| compound | symmetry | method | result |
|---|---|---|---|
| CdZn$_{2}$O$_{3}$ | P6$_{3}$mc | GGA-PBEsol | unit cell volume 159.0 Å³; number of atoms in the cell 12 |
| Pb$_{2}$TiO$_{4}$ | I4/mmm | DFT-LDA | unit cell volume 188.5 Å³; number of atoms in the cell 14; volume per atom 13.47 Å³ |
| BiSeI | P3m1 | r²SCAN | unit cell volume (Z = 1) 109.7 Å³ |
| Nb$_{2}$TiVO$_{8}$ | Cmmm | CHGNet 0.3.0 (machine-learned potential) | unit cell volume (Z = 2) 277.4 Å³; volume per atom 11.56 Å³ |
| GdLuMn$_{2}$I | P6$_{3}$mc | r2SCAN+rVV10 | unit cell volume (Z = 2) 238.8 Å³; volume per atom 23.88 Å³ |
| Ca$_{7}$Zn$_{4}$Ga$_{4}$ | P$\bar{4}$3m | r2SCAN+rVV10 | unit cell volume (Z = 1) 366.1 Å³; volume per atom 24.41 Å³ |
| HfZrN2 | Pmmn | PET-OMAD-S (machine-learned potential) | unit cell volume 92.30 Å³; number of formula units Z 2 |
| InSiP | R3m | PET-OMAD-S (machine-learned potential) | unit cell volume (hexagonal axes, 18 atoms) 422.6 Å³ |
| Ti4Ni3Ag5Al4 | P-43m | GGA-PBEsol | unit cell volume 235.5 Å³; number of atoms in the cell 16; volume per atom 14.72 Å³ |
| Sr$_{2}$Mg$_{3}$S$_{5}$ | Pnnm | r²SCAN | unit cell volume 486.6 Å³; number of atoms in the cell 20 |
| ZnHg2STe2 | P3m1 | PET-MAD-S 1.6 (machine-learned potential) | unit cell volume (Z = 1) 179.9 Å³ |
| Ag$_{2}$Au | I4/mmm | HSE | unit cell volume 105.6 Å³; number of formula units Z 2 |